With r²SCAN with HSE06 band edges, we obtain for a Bi antisite on the Mg site in monoclinic bismuth magnesium vanadium oxide BiMgVO5 (P21/c, #14) (growth conditions giving the lowest defect formation energy) (remark: further charges may be stable) a formation energy with the Fermi level at midgap of 0.29 eV.
With r2SCAN, we obtain for tetragonal intermetallic CrPd14Au (P4/mmm, #123) an asymmetry parameter of the electric field gradient at Cr of 0.00.